First-principles data

With DFT-r2SCAN, we obtain for a complex of a F-for-N substitution and a Zn-for-Ga substitution in wurtzite GaN (P6₃mc, No. 186) a (+1/−1) charge transition level above the VBM of 2.55 eV.
With DFT-HSE06, we obtain for a Fe-for-Sn substitution in In₂O₅Sn (Cmcm, No. 63) (remark: further charges may be stable) a (+1/0) charge transition level above the VBM of 0.48 eV, a (+1/0) charge transition level below the CBM of 2.44 eV, a (0/−1) charge transition level above the VBM of 1.49 eV and a (0/−1) charge transition level below the CBM of 1.43 eV.
With r2SCAN with HSE06 band edges, we obtain for a Na-on-Pd antisite in Na₂O₂Pd (Immm, No. 71) a (0/−1) charge transition level above the VBM of 1.15 eV and a (0/−1) charge transition level below the CBM of 1.96 eV.
Calculations on a N-for-O substitution in ordered Sn₀.₅Ge₀.₅O₂ (Cmmm, No. 65) (4h position, fractional coordinates 0.21, 0, 0.5) with r2SCAN with HSE06 band edges (remark: further charges may be stable) yield a (0/−1) charge transition level above the VBM of 2.29 eV and a (0/−1) charge transition level below the CBM of 0.68 eV.
Calculations on N on O's site in BaAg2MgV2O8 (P-3) (site 6g at 0.09 0.33 0.68) with r2SCAN with HSE06 band edges yield a (0/−1) charge transition level above the VBM of 1.66 eV and a (0/−1) charge transition level below the CBM of 2.76 eV.
With DFT-HSE06, we obtain for a C-for-As substitution in AsP₃Sn₂Zn₂ (C2, No. 5) a (0/−1) charge transition level above the VBM of 0.02 eV and a (0/−1) charge transition level below the CBM of 1.37 eV.
With DFT-HSE06, we obtain for a complex of a Hf-for-Al substitution and a N vacancy in w-AlN a (+3/+2) charge transition level above the VBM of 0.46 eV, a (+3/+2) charge transition level below the CBM of 5.14 eV, a (+2/+1) charge transition level above the VBM of 2.83 eV, a (+2/+1) charge transition level below the CBM of 2.77 eV, a (+1/0) charge transition level above the VBM of 3.34 eV and a (+1/0) charge transition level below the CBM of 2.26 eV.
With DFT-HSE06, we obtain for an Y-for-Al substitution in melt-quenched amorphous Al₂₈.₅₇Mg₁₄.₂₉O₅₇.₁₄ (average over sites) (remark: this method failed its lab check; a learned potential made the glass; the carrier often lies away from the defect) a (+1/0) charge transition level above the VBM of 0.72 eV and a (+1/0) charge transition level below the CBM of 4.45 eV.
With r2SCAN with HSE06 band edges, we obtain for an interstitial H atom in InMg₂N₄P (Pmn2₁, No. 31) a (+1/−1) charge transition level above the VBM of 2.71 eV and a (+1/−1) charge transition level below the CBM of 0.50 eV.
With DFT-HSE06, we obtain for an Al vacancy in monoclinic AlNbO₄ (remark: further charges may be stable) a (+1/0) charge transition level above the VBM of 1.24 eV, a (+1/0) charge transition level below the CBM of 3.43 eV, a (0/−1) charge transition level above the VBM of 1.62 eV, a (0/−1) charge transition level below the CBM of 3.05 eV, a (−1/−2) charge transition level above the VBM of 1.93 eV and a (−1/−2) charge transition level below the CBM of 2.74 eV.
With r2SCAN+rVV10 with HSE06 band edges, we obtain for a Te self-interstitial in ordered Hg₀.₂₅Cd₀.₇₅Te (P4̄3m, No. 215) a (+2/+1) charge transition level above the VBM of 0.17 eV, a (+2/+1) charge transition level below the CBM of 0.95 eV, a (+1/0) charge transition level above the VBM of 0.29 eV and a (+1/0) charge transition level below the CBM of 0.83 eV.
With r2SCAN with HSE06 band edges, we obtain for a Eu-for-Ca substitution in perovskite CaS₃Zr (remark: Its formation energy is below zero at every Fermi level, so either the crystal takes up this defect in bulk, or a competing phase that would limit it isn't listed) a (+1/0) charge transition level above the VBM of 0.82 eV and a (+1/0) charge transition level below the CBM of 1.21 eV.
Calculations on a complex of a Si-for-B substitution and a Si-for-B substitution in c-BN with DFT-HSE06 yield a (+2/+1) charge transition level above the VBM of 4.04 eV, a (+2/+1) charge transition level below the CBM of 1.76 eV, a (+1/0) charge transition level above the VBM of 4.36 eV and a (+1/0) charge transition level below the CBM of 1.44 eV.
Calculations on Nd on Ag's site in CsAg5Te3 (P42/mnm) (site 4g at 0.18 0.82 0) with DD-RSH-CAM (remark: further charges may be stable; 4f levels left out) yield a (+2/+1) charge transition level above the VBM of 0.63 eV, a (+2/+1) charge transition level below the CBM of 0.05 eV, a (+1/0) charge transition level above the VBM of 0.67 eV and a (+1/0) charge transition level below the CBM of 0.01 eV.
Calculations on a Nb-for-Hf substitution in Ba₃F₁₀Hf (Cmcm, No. 63) with r2SCAN with HSE06 band edges yield a (0/−1) charge transition level above the VBM of 7.27 eV and a (0/−1) charge transition level below the CBM of 1.69 eV.
Calculations on an O vacancy in AsO₄P (P2₁/m, No. 11) (4f site at (0.2, 0.56, 0.23)) with DFT-HSE06 (remark: further charges may be stable; By its imaginary polar vibration the perfect crystal would distort at 0 K, and these numbers are for the undistorted form) yield a (+2/0) charge transition level above the VBM of 3.19 eV and a (+2/0) charge transition level below the CBM of 2.94 eV.
Calculations on an Al-for-Ge substitution in stannite Cu₂GeS₄Zn (I4̄2m, No. 121) with r2SCAN with HSE06 band edges yield a (0/−1) charge transition level above the VBM of 0.09 eV and a (0/−1) charge transition level below the CBM of 1.55 eV.
Calculations on an In-for-Zn substitution in H₄Rb₂Zn (Pnma, No. 62) with DFT-HSE06 (remark: further charges may be stable) yield a (+1/−1) charge transition level above the VBM of 3.88 eV and a (+1/−1) charge transition level below the CBM of 1.31 eV.
Calculations on N on O's site in LaTaO4 (Cmc21) (site 4a at 0 0.47 0.39) with r2SCAN with HSE06 band edges (remark: The perfect crystal gains by a distortion that a defect or a carrier set off in another calculation, so it is probably unstable at 0 K, and these numbers are for the undistorted form) yield a (+3/+2) charge transition level above the VBM of 1.23 eV and a (+3/+2) charge transition level below the CBM of 3.68 eV.
Calculations on a Mo-for-vanadium substitution in IrO₉V₃ (C2/c, No. 15) (4e Wyckoff site, (x, y, z) = (0, 0.47, 0.25)) with DD-RSH-CAM (remark: further charges may be stable) yield a (+1/0) charge transition level above the VBM of 0.88 eV and a (+1/0) charge transition level below the CBM of 1.60 eV.
Calculations on an interstitial H atom in As₂BaF₁₂ (P1, No. 1) with r2SCAN+rVV10 with HSE06 band edges yield a (+1/−1) charge transition level above the VBM of 5.08 eV and a (+1/−1) charge transition level below the CBM of 2.97 eV.
Calculations on an O vacancy in Mg₅O₆Zn (C2/m, No. 12) (on the 8j site with fractional coordinates 0.25, 0.17, 0.25) with r2SCAN with HSE06 band edges (remark: further charges may be stable) yield a (+2/+1) charge transition level above the VBM of 2.53 eV, a (+2/+1) charge transition level below the CBM of 2.97 eV, a (+1/0) charge transition level above the VBM of 3.22 eV and a (+1/0) charge transition level below the CBM of 2.28 eV.
With DFT-HSE06, we obtain for an interstitial Co atom in ceria (CeO₂) (Fm3̄m, No. 225) (remark: further charges may be stable) a (+4/+3) charge transition level above the VBM of 0.36 eV, a (+4/+3) charge transition level below the CBM of 3.15 eV, a (+3/+2) charge transition level above the VBM of 0.62 eV, a (+3/+2) charge transition level below the CBM of 2.89 eV, a (+2/+1) charge transition level above the VBM of 3.16 eV and a (+2/+1) charge transition level below the CBM of 0.35 eV.
Calculations on In on a lattice site in hexagonal-diamond Ge (P6₃/mmc, No. 194) with DFT-HSE06 yield a (0/−1) charge transition level above the VBM of 0.02 eV and a (0/−1) charge transition level below the CBM of 0.37 eV. In the lab, Ge (Fd-3m) shows a defect level above the valence band of 0.011 eV (for In, 298 K, acceptor). In the lab, Ge (diamond, Fd-3m) shows a defect level above the valence band of 0.0112 eV (for In, acceptor).
Calculations on an Al self-interstitial in Al₄Ba₃O₉ (P1̄, No. 2) with DFT-HSE06 (remark: further charges may be stable) yield a (+3/+2) charge transition level above the VBM of 2.30 eV, a (+3/+2) charge transition level below the CBM of 3.12 eV, a (+2/+1) charge transition level above the VBM of 3.09 eV and a (+2/+1) charge transition level below the CBM of 2.33 eV.
Calculations on a complex of a N-for-O substitution and an interstitial H atom in monoclinic O₂Zr (P2₁/c, No. 14) with DFT-HSE06 (remark: N_O–H_i(+5) may not be converged) yield a (+5/+2) charge transition level above the VBM of 1.22 eV and a (+5/+2) charge transition level below the CBM of 3.99 eV.
Calculations on a complex of B on a lattice site and Se on a lattice site in diamond cubic Si with DFT-r2SCAN yield a (+1/0) charge transition level above the VBM of 0.54 eV.
Calculations on a Li-for-Zn substitution in clinopyroxene CaGe₂O₆Zn with DD-RSH-CAM (remark: further charges may be stable) yield a (0/−1) charge transition level above the VBM of 2.01 eV and a (0/−1) charge transition level below the CBM of 4.34 eV.
With r2SCAN+rVV10 with HSE06 band edges, we obtain for Cd vacancy in MgCdSe2 (P-4m2) a (−1/−2) charge transition level above the VBM of 1.52 eV and a (−1/−2) charge transition level below the CBM of 0.97 eV.
With PBE0, we obtain for a vacancy of O next to a vacancy of O in wurtzite BeO (P63mc) (remark: v_O–v_O(-4) may not be converged) a (−2/−4) charge transition level above the VBM of 9.08 eV.
Calculations on interstitial H in HfS2 (Fd-3m) with r2SCAN with HSE06 band edges yield a (+1/0) charge transition level above the VBM of 1.43 eV and a (+1/0) charge transition level below the CBM of 0.00 eV.
Calculations on a F-for-O substitution in CO₅Sr₃ (I4/mcm, No. 140) (Wyck. 4c, x/a = 0, y/b = 0, z/c = 0) with DD-RSH-CAM (remark: further charges may be stable) yield a (+1/0) charge transition level above the VBM of 7.28 eV and a (+1/0) charge transition level below the CBM of 1.09 eV.